First-principles data

CsBiInF$_7$ (Amm2) was studied in HSE06, where its total spin moment equals 0.00 μB/formula unit.
CaFe$_{15}$ScGe$_7$O$_{32}$ (P1) was studied in r²SCAN+U (remark: the magnetic order is undecided), where its total spin moment equals 3.00 μB/formula unit.